Simulation summary

crystal & symmetry & case & theory & result \\
\hline
hexagonal SmAuGe & P6$_3$mc & - & r²SCAN & incompressibility 95 GPa \\
orthorhombic Ni$_5$Rh$_2$Zn & Fmmm & - & r²SCAN & real part of the dielectric constant at a wavelength of 633 nm -16; imaginary permittivity ε″ at 633 nm 24 \\
ZrNiGe & Pnma & (001) surface, 3.6 Å film & r²SCAN & mean density of states in a window of roughly ±0.2 eV centred on E$_F$ 0.842 states/eV per atom \\
orthorhombic NaLaSb$_2$O$_7$(121) & Imma & - & r²SCAN & surface energy per unit area 1.39 J/m2 \\
orthorhombic Sr$_2$AlSbTe$_5$ & Cmc2$_1$ & - & r2SCAN+rVV10 and r2SCAN & elastic constant C$_{44}$ 14.9 GPa; elastic constant C$_{55}$ 31.9 GPa; elastic constant C$_{66}$ 19.2 GPa \\
SrCo3(P2O7)2 & P21/c & - & r2SCAN+U & root-mean-square displacement of Sr along one axis at 298 K 0.092 Å; root-mean-square displacement of Co along one axis at 298 K 0.077 Å; root-mean-square displacement of P along one axis at 298 K 0.068 Å; root-mean-square displacement of O along one axis at 298 K 0.088 Å \\
La2ScAl & P21/m & - & r²SCAN & shear modulus μ 22.8 GPa; Young's modulus (Y) 57.9 GPa; Poisson's ratio ν 0.27; density 5.10 g/cm3; bulk modulus of elasticity 41.4 GPa; A^U 0.34 \\
orthorhombic MgCrO$_4$ & Cmcm & - & r²SCAN & electron effective mass 3.10 m_e \\
tetragonal MgHf$_2$Zn$_2$ & P4/mbm & - & r²SCAN & maximum ρλ over the transport axes 18.9 ×10⁻¹⁶ Ω m² \\
NaFe3(PO4)3 & C2/c & - & r2SCAN+U & paramagnetic Curie–Weiss temperature 312 K \\
hexagonal CaIn$_2$P$_2$ & P6$_3$/mmc & - & r²SCAN & Bader partial charge averaged over Ca sites 1.46 e; Bader partial charge averaged over In sites 0.67 e; Bader partial charge averaged over P sites -1.39 e \\
orthorhombic Mg$_2$NiZn & Imm2 & - & r²SCAN & average Bader volume of Mg 6.3 Å³; average Bader volume of Ni 25.9 Å³; average Bader volume of Zn 23.9 Å³ \\